With r²SCAN, we obtain for Fe2Ir3 (R-3m) a unscreened plasma energy of free electrons of 6.00 eV, a least unscreened plasma energy over polarisations of 3.05 eV, a plasmonic quality −ε1/ε2 at 633 nm of 0.55, a sunlight absorbed by an opaque piece of 27 %, a daylight through a 10 nm film of 15 % and a width of hyperbolic range of 0.00 eV.

Calculations on interstitial Cr in wurtzite GaN (P63mc) (in the growth that favours it most) with r2SCAN with HSE06 band edges (remark: further charges may be stable) yield a formation energy with Fermi level in mid gap of 5.20 eV.

With r2SCAN+rVV10, we obtain for rhombohedral Sb2Se3 a mean on site force constant (Sb) of 78 N/m and a mean on site force constant (Se) of 67 N/m.

Calculations on ordered OsSi0.75Ge0.25 (R3) with HSE06 yield an onset of strong absorption (10 per μm) of 1.916 eV, a reflectance at 589 nm of 40.80 %, a refractive index at 589 nm of 4.437, an extinction coefficient at 589 nm of 0.649, a refractive index at 193 nm of 3.144 and an extinction coefficient at 193 nm of 1.560.

Calculations on TiRh2 (Pnma) with r²SCAN yield a mean interband ε2 from 800 to 2500 nm of 50.

With r²SCAN, we obtain for ZrZnAg (P4/nmm) a phonon-limited resistivity at 300 K of 34.6 μΩ cm.

With HSE06, we obtain for Rb2ScPuTe4 (P2/m) a computed band gap of 1.70 eV.

With r²SCAN, we obtain for La2RhPd (Amm2) a plasma frequency of 4.41 eV, a rms Fermi velocity of 5.66 ×10⁵ m/s, a resistivity times mean free path of 14.7 ×10⁻¹⁶ Ω m², a lowest plasma frequency of 3.96 eV, a highest plasma frequency of 4.78 eV and a resistivity times mean free path along best axis of 12.7 ×10⁻¹⁶ Ω m².

Calculations on ordered Sc0.5In0.5ZrN2 (Cmmm) with r²SCAN yield a lattice constant a of 6.451 Å, a lattice constant b of 9.235 Å, a lattice constant c of 3.239 Å, a density of 6.853 g/cm³ and a mean distance to the nearest neighbour of 2.279 Å.

With HSE06 on a learned potential's paths, we obtain for migration of the O vacancy in ordered Hf0.75Zr0.25O2 (P-1) (ion charge: -2, path: the easiest) a migration barrier of 0.85 eV.

With BEEF-vdW, we obtain for Zr3Sc2Zn (P4/mmm) a density of states within about 0.2 eV of the Fermi level of 1.213 states/eV per atom.

Calculations on Cu2ScGaO4 (P-3m1) with r²SCAN yield a mean Bader basin volume (Cu) of 15.2 Å³, a mean Bader basin volume (Sc) of 8.0 Å³, a mean Bader basin volume (Ga) of 7.5 Å³ and a mean Bader basin volume (O) of 12.1 Å³.